Calculated properties

According to r2SCAN+SOC, Ir2FeMo in I4/mmm has an orbital moments (spins along a, Mo) of 0.001 μB.